According to r2SCAN+rVV10 shifted to the HSE06 gap, MnAg2P2S6 (space group C2/c, no. 15) has a long-wavelength index of refraction of 2.48, an electronic contribution to the dielectric constant of 6.15, a n at 589 nm of 2.61, a birefringence Δn at long wavelengths of 0.322, a birefringence at a wavelength of 589 nm of 0.379 and a constringence of 15.
At the r2SCAN level, Ti3CuAu2 (space group P21/m) shows an average volume per atom of 16 A^3/atom.
At the r2SCAN+rVV10 level, the HfO2 (111) (baddeleyite type)–Ta (110) interface (remark: this method failed a lab check: a work of adhesion's change between two substrates) shows an interface separation energy of 2.28 J m⁻², an adhesion work (no more than twice the surface energy of the metal) of 2.28 J m⁻² and a contact angle of 102 °.
At the PET-MAD-S 1.6 (machine-learned potential) level, ZnAgAu2 (space group P4/mmm, no. 123) shows a heat of formation of -0.2 eV/atom.
According to HSE06+SOC, n-type conduction in 6H-ZnSe has a 900 K Seebeck coefficient when doped to 1e+18 carriers per cubic centimeter of -385 μV/K, a 900 K Seebeck coefficient when doped to 1e+19 carriers per cubic centimeter of -199 μV/K and a 900 K Seebeck coefficient when doped to 1e+20 carriers per cubic centimeter of -63 μV/K.
According to r2SCAN, the N_O–Zn_Cu complex in cuprite (Cu2O) has a binding energy of the complex (> 0 is attractive) for N_O⁻¹ + Zn_Cu⁺¹ → (N_O–Zn_Cu)⁰ of 0.76 eV.
At the PBEsol level, Zn4Cd3Se7 (space group R3m, no. 160) (+2% biaxial strain in the (0001) plane) shows an energy difference ΔE with respect to the unstrained lattice of 6.068 meV per atom and an average in-plane stress (σ_xx + σ_yy)/2 (tensile > 0) of 1.926 GPa.
According to r2SCAN, GaZn2CaGe (space group Imm2, no. 44) has an intensity reflection coefficient at 450 nm of 60 %, an intensity reflection coefficient at 550 nm of 53 %, an intensity reflection coefficient at 633 nm of 49 % and an intensity reflection coefficient at 650 nm of 49 %.
According to r2SCAN, Zn2Co4Fe2C (space group I4/mmm, no. 139) has an average volume per atom of 11 A^3/atom.
At the r2SCAN+rVV10 level, MnIr (110) on top of Bi2S3 (100) shows a closest atomic contact across the interface of 2.36 Å and a dipole-induced potential shift at the interface of 0.897 eV.
According to r2SCAN, Ag2GeF6 (space group P2_1/c, no. 14) has an Ag 4d electron count per atom (filled states) of 10, an occupied Ag 4d band center relative to the valence band maximum of -0.41 eV, a Ge 4s electron count per atom (filled states) of 0.5, an occupied Ge 4s band center relative to the valence band maximum of -8.61 eV, a Ge 4p electron count per atom (filled states) of 0.7 and an occupied Ge 4p band center relative to the valence band maximum of -5.96 eV.
At the a learned potential, on a structure that the potential relaxed and DFT didn't level, MoHfC2 (space group R-3m, no. 166) shows a MLIP-relaxed volume (no DFT relaxation) of 11.18 A^3/atom, a formation energy from a machine-learning potential on its own relaxed structure without DFT relaxation of -0.548 eV/atom and a MLIP energy above competing phases (MLIP-relaxed structure, no DFT relaxation) of 94 meV per atom.
At the vdW-DF2 level, CeNI (space group P4/nmm, no. 129) (remark: without LO-TO splitting) shows a highest phonon wavenumber at q = 0 (without LO–TO splitting) of 491 1/cm.
According to PBEsol, MgO (space group P6_3mc, no. 186) has a calculated E_g (direct) of 3.474 eV. In the lab, MgO (rock-salt, Fm-3m) shows a band gap of 7.8 eV (approximate).
At the r2SCAN level, CeMnH5 (space group Cmcm) shows an electric field gradient V_zz at Mn of 11.1 ×10²¹ V/m², an electric field gradient asymmetry η at the manganese nucleus of 0.23, a modulus of the manganese nuclear quadrupole coupling e²Qq/h of 88.3 MHz and a highest nuclear quadrupole resonance frequency of manganese of 26.2 MHz.
At the r2SCAN+rVV10 shifted to the HSE06 gap level, Cs3KBi2O5 (space group Cm) shows a real part of the refractive index at 589 nm with the electric field 10° off the a axis of 1.86, a refractive index at 589 nm approximately along c* of 1.94 and a refractive index n_b at 589 nm of 1.94.
According to r2SCAN, the (02-21) surface of Sr7CaPt2O12 (space group R32) (ending in O over Sr2O (out of Sr2O2) and O and, on the other side, ending in O (out of Sr2O2) over O and Sr) has an averaged surface energy E_surf of 1.39 J m⁻², a filled surface-state level above E_v of 0.58 eV, a depth of empty surface states below the conduction band minimum of 1.44 eV and a tensile surface stress averaged over both faces and all in-plane directions of 0.6 N/m.
According to r2SCAN, VMnIr2 (space group Pmm2) has a D(E_F) of 0.66 per eV per atom.
At the r2SCAN level, Co8Mn3Si5 (space group Pm-3m, no. 221) shows an elastic stiffness constant C11 of 356 GPa, an elastic stiffness constant C12 of 179 GPa and an elastic stiffness constant C44 of 163 GPa.
According to HSE06, Y6O (space group P-31m, no. 162) (on the lattice of Sc6O) has a calculated E_gap of 0.0 eV.
At the r2SCAN+rVV10 level, Cs2PoI4 (space group I4/mmm, no. 139) shows a m*_DOS (electrons) of 2.5 m₀, an effective density of states for electrons at T = 300 K of 1e+20 per cm³, an energy of the next conduction band above the lowest one of 0.73 eV, a hole effective mass m_p* of 6.1 m₀, a hole DOS effective mass of 8.5 m₀ and a valence band effective density of states N_v at 300 K of 6.3e+20 per cm³.
At the r2SCAN+rVV10 level, BaSrNBr (space group R3m) shows an electron effective mass in the ab plane of 0.66 m₀ and an electron effective mass m_e* along the c direction of 0.72 m₀.
According to r2SCAN, MgY2La (space group R-3m, no. 166) has an average volume per atom of 32 A^3/atom.
At the HSE06 level, interstitial Y in YOF (space group Pnma) shows an E(0/-1) - E_VBM of 6.13 eV and an E_CBM - E(0/-1) of 0.53 eV.